Ga2Al2P3As (space group P3m1) by GFN1-xTB (tight binding) → cell volume V (8 atoms) 175.8 Å³
scandium thallium indium telluride Sc3Tl2InTe6 (space group C2/m) by DFT (PBEsol) → unit cell volume 713.6 Å³, number of formula units Z 2
scandium zirconium iron silicide ScZrFeSi2 (space group C2/m) by MACE-MPA-0 (machine-learned potential) → cell volume 319.5 Å³, number of atoms in the cell 20
ordered Hg0.2Zn0.8S0.2Te0.8 (space group R3m) by hybrid DFT (HSE06) → unit cell volume (hexagonal axes, 30 atoms) 850.1 Å³
magnesium cadmium copper oxide Mg4CdCuO6 (space group P2/m) by PET-OMat-S (machine-learned potential) → unit cell volume (12 atoms) 125.4 Å³, volume per atom 10.45 Å³
ordered GaTe0.5Se0.5 (space group P-3m1) by r2SCAN+D3(BJ) → unit cell volume 438.9 Å³, number of atoms in the cell 16
Mg3Co2O6 (space group C2/m) by r2SCAN+U → cell volume V (22 atoms) 201.3 Å³
wurtzite InAs (space group P63mc) by GFN1-xTB (tight binding) → conventional cell volume (Z = 2) 112.4 Å³
copper tantalum platinum telluride Cu2TaPtTe4 (space group Fmm2) by r2SCAN+rVV10 → volume of the unit cell (32 atoms) 836.2 Å³, volume per atom 26.13 Å³
intermetallic Ti3Co2Cu3 (space group P-62m) by MACE-MPA-0 (machine-learned potential) → unit-cell volume 108.7 Å³, number of atoms in the cell 8
potassium mercury arsenide KHgAs (space group P63/mmc) by DFT (r2SCAN) → unit-cell volume (6 atoms) 179.2 Å³
intermetallic ScMo5 (space group P4/mmm) by DFT (PBEsol) → conventional cell volume 96.16 Å³, number of atoms in the cell 6
cesium aluminum hydride Cs2AlH5 (space group P4/mmm) by DFT (r2SCAN) → conventional cell volume 159.2 Å³, number of formula units Z 1, volume per atom 19.90 Å³
TiO2 (space group P-1) by DFT (r2SCAN) → unit-cell volume (Z = 10) 346.2 Å³, volume per atom 11.54 Å³
ordered KCl0.5Br0.5 (space group R-3m) by DFT (PBE) → volume of the unit cell (hexagonal axes, 12 atoms) 419.2 Å³, volume per atom 34.93 Å³
intermetallic Ir2AuZn3 (space group P2/m) by HISS → cell volume V 83.99 Å³, number of formula units Z 1
Si2I2Br3 (space group P-1) by r2SCAN+D4 → volume of the unit cell (Z = 2) 530.2 Å³
lanthanum yttrium antimonide La2YSb2 (space group P4/mbm) by PET-OMAD-S (machine-learned potential) → conventional cell volume (10 atoms) 306.4 Å³
hafnium vanadium phosphide HfV3P2 (space group I4mm) by DFT (r2SCAN) → unit cell volume 167.4 Å³, number of atoms in the cell 12, volume per atom 13.95 Å³
intermetallic Eu2Zn5Pb (space group Cmcm) by PBE+U → volume of the unit cell 739.5 Å³, number of atoms in the cell 32
lithium lutetium magnesium oxide Li5Lu5Mg2O12 (space group F222) by r2SCANh → unit cell volume (96 atoms) 1075 Å³
intermetallic Mn2Co3Ga (space group P-3m1) by SOGGA → unit-cell volume (12 atoms) 132.6 Å³
ordered Hf0.5Zr0.5O2 (space group P4/mmm) by DFT (r2SCAN) → volume of the unit cell 64.88 Å³, number of atoms in the cell 6
Co2Sn3 (space group P-3m1) by HISS → unit cell volume (5 atoms) 83.78 Å³, volume per atom 16.76 Å³